DFT results

According to DFT-r2SCAN, GaPtNiY in P63mc, hexagonal has a unit cell volume (8 atoms) of 140.5 Å³ and a volume per atom of 17.56 Å³.

At the DFT-r2SCAN level, InSrGe in P63/mmc, hexagonal shows a unit cell volume of 338.4 Å³ and a number of atoms in the cell of 12.

According to PET-OMAD-S (machine-learned potential), half-Heusler BiFeNb in F-43m, cubic has a unit cell volume of 216.8 Å³ and a number of atoms in the cell of 12.

According to PBEsol+D3(BJ), AlIn2P2Sb in P3m1, trigonal has a unit cell volume (6 atoms) of 153.3 Å³ and a volume per atom of 25.54 Å³.